Computed values

| Crystal | Space group | Case | Functional | Remark | Result |
|---|---|---|---|---|---|
| PtAuAl4 | P4/mmm | - | r²SCAN | - | Fermi-level density of states g(EF) in the presence of SOC 0.35 per eV per atom |
| In4AlSb5 | No. 160 | - | GGA-PBEsol | - | mean atomic volume 33 Å³/atom |
| glassy N17Si83 (2.543 g/cm3) | - | - | r²SCAN+rVV10 | a learned potential made the glass | Cahill-Pohl minimum thermal conductivity at 300 K 1.2 W/m·K; Cahill–Pohl κ_min(T → ∞) 1.5 W/m·K; longitudinal sound speed cL 8.09 km s⁻¹; shear-wave velocity VS 4.52 km s⁻¹ |
| CsZnVP6O18 | No. 1 | - | r²SCAN+U | - | stiffness coefficient c24 -9.9 GPa; stiffness coefficient c25 -6.6 GPa; stiffness coefficient c26 10.2 GPa; stiffness coefficient c34 3.7 GPa; stiffness coefficient c35 -9.1 GPa; stiffness coefficient c36 5.8 GPa |
| Mn5Fe4O12 | P-1 | - | r²SCAN+U shifted to the HSE06 gap | - | calculated energy difference ΔE (absorption onset minus band gap) 0.15 eV; direct absorption onset at α = 10 μm⁻¹ 2.78 eV; α_direct at λ = 589 nm 4.4 per μm; ideal solar cell efficiency η (thickness L = 0.5 μm, direct absorption) 21.3 % |
| Aurivillius-phase Bi2W2O9 | No. 60 | C_O defect, 8d (0.25, 0.01, 0.41), at the defect's most favourable chemical potentials | r²SCAN with HSE06 band edges | further charges may be stable | formation energy in the +4 charge state with the Fermi level at the valence band maximum -5.79 eV; formation energy in the +1 charge state with the Fermi level at the valence band maximum 2.43 eV; formation energy in the 0 charge state with the Fermi level at the valence band maximum 5.15 eV; formation energy in the -1 charge state with the Fermi level at the valence band maximum 7.35 eV; formation energy in the -2 charge state with the Fermi level at the valence band maximum 9.36 eV |
| GaBiSe4 | No. 65 | - | SevenNet-l3i5 (machine-learned potential) | - | softest optical mode frequency at q = 0 (negative if unstable) -54.39 cm-1 |
| rutile IrO2(110) on tetragonal Ba2OTe(001) | - | - | r²SCAN+rVV10 | this method failed a lab check: work of separation | interfacial work of separation 1.08 J/m^2 |